r2SCAN+rVV10 run on C8H10CoN4O6S2 [P-1] finished: DOS effective mass m_d* of the conduction band = 15 m₀, electron effective density of states (Nc) at 300 K = 1.5e+21 per cm³, spacing of the two lowest conduction bands in the spin channel of the CBM = 0.82 eV, absolute energy difference between the majority- and minority-spin conduction band edges = 0.97 eV, hole eff. mass = 6.9 m₀, hole DOS mass m_dh = 3.1 m₀
PBEsol+DMFT at 600 K with a fixed double counting, paramagnetic run on ZnFe8Nb3 [P3m1], double counting: fixed, bands: pbesol, kelvin: 600 finished: DMFT gap in the paramagnetic phase = 0.0 eV, DMFT mass enhancement 1/Z = 1.70, linear specific-heat coefficient γ (DMFT, per f.u.) = 81.8 mJ/(mol K²), largest long-lived local moment of the paramagnet along a single axis from dynamical mean-field theory = 0.65 μ_B, largest instantaneous local magnetic moment along one axis from DMFT = 1.89 μ_B
r²SCAN run on Ti3Al0.25Ga0.75 [P6_3/mmc], random solid solution finished: alloy mixing energy E_mix = 0.6 meV atom⁻¹, solid-solution interaction parameter W = 0.013 eV per shared site, mass density = 5.17 g/cm3, V/V_Vegard − 1 = 0.0 %
TM run on Si3Se4 [C2/m] finished: computed band-gap energy = 0.00 eV